## tetragonal BaNd2Sc2O7 in P42/mnm
r2SCAN meta-GGA results
formation energy: -3.7 eV per atom